DFT results

crystal	symmetry	method	result
P5Zr6	C2/m	r2SCAN	free-carrier plasma frequency 2.72 eV; RMS Fermi velocity 3.36 ×10⁵ m/s; ρ0λ product 24.7 ×10⁻¹⁶ Ω m²; lowest plasma frequency ωp 2.58 eV; maximum Drude plasma frequency 2.79 eV; resistivity–mean free path product along the best axis 23.4 ×10⁻¹⁶ Ω m²
AuCuSe4Tl2	I-4	r2SCAN+rVV10	free-carrier plasma frequency 0.35 eV; RMS Fermi velocity 2.01 ×10⁵ m/s; ρ0λ product 853 ×10⁻¹⁶ Ω m²; lowest plasma frequency ωp 0.33 eV; maximum Drude plasma frequency 0.36 eV; resistivity–mean free path product along the best axis 825 ×10⁻¹⁶ Ω m²
Li2O13V6	C2/m	r2SCAN+U	free-carrier plasma frequency 0.83 eV; RMS Fermi velocity 0.96 ×10⁵ m/s; ρ0λ product 104 ×10⁻¹⁶ Ω m²; lowest plasma frequency ωp 0.18 eV; maximum Drude plasma frequency 1.30 eV; resistivity–mean free path product along the best axis 64.1 ×10⁻¹⁶ Ω m²
Sc4AuIn3	P4/mmm	r2SCAN	free-carrier plasma frequency 3.78 eV; RMS Fermi velocity 4.44 ×10⁵ m/s; ρ0λ product 17.2 ×10⁻¹⁶ Ω m²; lowest plasma frequency ωp 3.57 eV; maximum Drude plasma frequency 4.18 eV; resistivity–mean free path product along the best axis 14.2 ×10⁻¹⁶ Ω m²
LaSn3Se6	P21/m	r2SCAN+rVV10	free-carrier plasma frequency 1.48 eV; RMS Fermi velocity 2.91 ×10⁵ m/s; ρ0λ product 69.2 ×10⁻¹⁶ Ω m²; lowest plasma frequency ωp 0.95 eV; maximum Drude plasma frequency 1.92 eV; resistivity–mean free path product along the best axis 41.2 ×10⁻¹⁶ Ω m²
CuNbTaTe4	Pm	r2SCAN	free-carrier plasma frequency 2.15 eV; RMS Fermi velocity 3.22 ×10⁵ m/s; ρ0λ product 37.2 ×10⁻¹⁶ Ω m²; lowest plasma frequency ωp 1.33 eV; maximum Drude plasma frequency 3.04 eV; resistivity–mean free path product along the best axis 20.2 ×10⁻¹⁶ Ω m²
Cr5InSe8	F-43m	r2SCAN	free-carrier plasma frequency 0.34 eV; RMS Fermi velocity 2.21 ×10⁵ m/s; degree of spin polarization of the current -79 %
BaGaBi2	C2/c	r2SCAN+rVV10	free-carrier plasma frequency 3.31 eV; RMS Fermi velocity 5.72 ×10⁵ m/s; ρ0λ product 27.3 ×10⁻¹⁶ Ω m²; lowest plasma frequency ωp 2.33 eV; maximum Drude plasma frequency 4.39 eV; resistivity–mean free path product along the best axis 16.7 ×10⁻¹⁶ Ω m²
Ca2Mg2Pd15	R-3m	r2SCAN	free-carrier plasma frequency 3.34 eV; RMS Fermi velocity 2.76 ×10⁵ m/s; ρ0λ product 14.4 ×10⁻¹⁶ Ω m²; lowest plasma frequency ωp 3.24 eV; maximum Drude plasma frequency 3.54 eV; resistivity–mean free path product along the best axis 12.8 ×10⁻¹⁶ Ω m²
HfPdRhZn	F-43m	r2SCAN	free-carrier plasma frequency 5.44 eV; RMS Fermi velocity 5.70 ×10⁵ m/s; ρ0λ product 9.89 ×10⁻¹⁶ Ω m²
Ba2InRh4Sn3	P-4m2	r2SCAN	free-carrier plasma frequency 3.45 eV; RMS Fermi velocity 4.53 ×10⁵ m/s; ρ0λ product 19.7 ×10⁻¹⁶ Ω m²; lowest plasma frequency ωp 2.72 eV; maximum Drude plasma frequency 3.76 eV; resistivity–mean free path product along the best axis 16.0 ×10⁻¹⁶ Ω m²
CoLaZn2	R3m	r2SCAN	free-carrier plasma frequency 1.87 eV; RMS Fermi velocity 2.08 ×10⁵ m/s; ρ0λ product 31.6 ×10⁻¹⁶ Ω m²; lowest plasma frequency ωp 1.86 eV; maximum Drude plasma frequency 1.90 eV; resistivity–mean free path product along the best axis 30.6 ×10⁻¹⁶ Ω m²
CsCl-type IrZr	-	r2SCAN	free-carrier plasma frequency 7.49 eV; RMS Fermi velocity 6.70 ×10⁵ m/s; ρ0λ product 6.02 ×10⁻¹⁶ Ω m²
Hf7N8	P-1	r2SCAN	free-carrier plasma frequency 4.90 eV; RMS Fermi velocity 7.37 ×10⁵ m/s; ρ0λ product 15.8 ×10⁻¹⁶ Ω m²; lowest plasma frequency ωp 4.12 eV; maximum Drude plasma frequency 5.60 eV; resistivity–mean free path product along the best axis 12.4 ×10⁻¹⁶ Ω m²
CoCuSi2Zr	I-4m2	r2SCAN	free-carrier plasma frequency 2.15 eV; RMS Fermi velocity 2.99 ×10⁵ m/s; ρ0λ product 34.9 ×10⁻¹⁶ Ω m²; lowest plasma frequency ωp 1.95 eV; maximum Drude plasma frequency 2.49 eV; resistivity–mean free path product along the best axis 27.2 ×10⁻¹⁶ Ω m²
CuHf2Si2	C2/m	r2SCAN	free-carrier plasma frequency 3.45 eV; RMS Fermi velocity 4.51 ×10⁵ m/s; ρ0λ product 19.7 ×10⁻¹⁶ Ω m²; lowest plasma frequency ωp 3.14 eV; maximum Drude plasma frequency 3.90 eV; resistivity–mean free path product along the best axis 16.5 ×10⁻¹⁶ Ω m²
Ca2Ge3SnZn4	P-4m2	r2SCAN	free-carrier plasma frequency 4.29 eV; RMS Fermi velocity 9.39 ×10⁵ m/s; ρ0λ product 27.9 ×10⁻¹⁶ Ω m²; lowest plasma frequency ωp 1.28 eV; maximum Drude plasma frequency 5.18 eV; resistivity–mean free path product along the best axis 19.7 ×10⁻¹⁶ Ω m²
Nb2ScSi2	P4/mbm	r2SCAN	free-carrier plasma frequency 3.37 eV; RMS Fermi velocity 4.17 ×10⁵ m/s; ρ0λ product 19.0 ×10⁻¹⁶ Ω m²; lowest plasma frequency ωp 1.79 eV; maximum Drude plasma frequency 5.27 eV; resistivity–mean free path product along the best axis 7.99 ×10⁻¹⁶ Ω m²
MnPt2	Cmcm	r2SCAN	free-carrier plasma frequency 3.94 eV; RMS Fermi velocity 3.63 ×10⁵ m/s; ρ0λ product 13.9 ×10⁻¹⁶ Ω m²; lowest plasma frequency ωp 3.21 eV; maximum Drude plasma frequency 4.27 eV; resistivity–mean free path product along the best axis 11.7 ×10⁻¹⁶ Ω m²
La2N5V2	C2/m	r2SCAN	free-carrier plasma frequency 2.24 eV; RMS Fermi velocity 2.89 ×10⁵ m/s; ρ0λ product 29.7 ×10⁻¹⁶ Ω m²; lowest plasma frequency ωp 1.24 eV; maximum Drude plasma frequency 2.80 eV; resistivity–mean free path product along the best axis 19.7 ×10⁻¹⁶ Ω m²
Ca4Ni4Sn3	Cmcm	r2SCAN	free-carrier plasma frequency 3.17 eV; RMS Fermi velocity 4.23 ×10⁵ m/s; ρ0λ product 23.1 ×10⁻¹⁶ Ω m²; lowest plasma frequency ωp 1.10 eV; maximum Drude plasma frequency 4.68 eV; resistivity–mean free path product along the best axis 11.4 ×10⁻¹⁶ Ω m²
BaGaPt3Si	Cmcm	r2SCAN	free-carrier plasma frequency 4.36 eV; RMS Fermi velocity 7.33 ×10⁵ m/s; ρ0λ product 20.6 ×10⁻¹⁶ Ω m²; lowest plasma frequency ωp 2.28 eV; maximum Drude plasma frequency 5.81 eV; resistivity–mean free path product along the best axis 13.2 ×10⁻¹⁶ Ω m²
Au2LaSi2	I4/mmm	r2SCAN	free-carrier plasma frequency 4.85 eV; RMS Fermi velocity 8.16 ×10⁵ m/s; ρ0λ product 17.5 ×10⁻¹⁶ Ω m²; lowest plasma frequency ωp 4.74 eV; maximum Drude plasma frequency 4.90 eV; resistivity–mean free path product along the best axis 16.3 ×10⁻¹⁶ Ω m²
Y5Te7	C2/m	r2SCAN+rVV10	free-carrier plasma frequency 1.86 eV; RMS Fermi velocity 4.32 ×10⁵ m/s; ρ0λ product 71.3 ×10⁻¹⁶ Ω m²; lowest plasma frequency ωp 0.85 eV; maximum Drude plasma frequency 2.79 eV; resistivity–mean free path product along the best axis 33.6 ×10⁻¹⁶ Ω m²